Simulation summary

β-ferric molybdate (Fe2Mo3O12); r2SCAN+U; isochoric heat capacity (50 K) 65 J/(mol K); isochoric heat capacity (100 K) 151 J/(mol K); isochoric heat capacity (200 K) 260 J/(mol K); isochoric heat capacity (298 K) 314 J/(mol K); isochoric heat capacity (600 K) 384 J/(mol K); isochoric heat capacity (1000 K) 408 J/(mol K)
YIr3B2 (P6/mmm); r2SCAN; isochoric heat capacity (50 K) 43.2 J/(mol K); isochoric heat capacity (100 K) 79.8 J/(mol K); isochoric heat capacity (200 K) 114.0 J/(mol K); isochoric heat capacity (298 K) 129.0 J/(mol K); isochoric heat capacity (600 K) 143.4 J/(mol K); isochoric heat capacity (1000 K) 147.6 J/(mol K)
NaBaIrH6 (F-43m); r2SCAN; isochoric heat capacity (50 K) 40.5 J/(mol K); isochoric heat capacity (100 K) 65.7 J/(mol K); isochoric heat capacity (200 K) 90.9 J/(mol K); isochoric heat capacity (298 K) 113.4 J/(mol K); isochoric heat capacity (600 K) 162.9 J/(mol K); isochoric heat capacity (1000 K) 193.5 J/(mol K)
VW3Se8 (P-6m2); r2SCAN+rVV10; isochoric heat capacity (50 K) 66 J/(mol K); isochoric heat capacity (100 K) 168 J/(mol K); isochoric heat capacity (200 K) 253 J/(mol K); isochoric heat capacity (298 K) 277 J/(mol K); isochoric heat capacity (600 K) 294 J/(mol K); isochoric heat capacity (1000 K) 298 J/(mol K)
NaCl-type gadolinium monotelluride (GdTe); r2SCAN+rVV10; isochoric heat capacity (50 K) 26.6 J/(mol K); isochoric heat capacity (100 K) 41.2 J/(mol K); isochoric heat capacity (200 K) 47.4 J/(mol K); isochoric heat capacity (298 K) 48.8 J/(mol K); isochoric heat capacity (600 K) 49.6 J/(mol K); isochoric heat capacity (1000 K) 49.8 J/(mol K)
Sr2Ni(SeO3)2Cl2 (P21/c); r2SCAN+U; isochoric heat capacity (50 K) 69 J/(mol K); isochoric heat capacity (100 K) 152 J/(mol K); isochoric heat capacity (200 K) 229 J/(mol K); isochoric heat capacity (298 K) 265 J/(mol K); isochoric heat capacity (600 K) 306 J/(mol K); isochoric heat capacity (1000 K) 317 J/(mol K)
NaZnPO4 (sodium zinc phosphate) (P21/c); r2SCAN; isochoric heat capacity (50 K) 25.9 J/(mol K); isochoric heat capacity (100 K) 58.8 J/(mol K); isochoric heat capacity (200 K) 98.7 J/(mol K); isochoric heat capacity (298 K) 121.8 J/(mol K); isochoric heat capacity (600 K) 154.0 J/(mol K); isochoric heat capacity (1000 K) 165.9 J/(mol K)
LiAsF6·3H2O (P63mc); r2SCAN+rVV10; isochoric heat capacity (50 K) 54 J/(mol K); isochoric heat capacity (100 K) 117 J/(mol K); isochoric heat capacity (200 K) 218 J/(mol K); isochoric heat capacity (298 K) 270 J/(mol K); isochoric heat capacity (600 K) 333 J/(mol K); isochoric heat capacity (1000 K) 362 J/(mol K)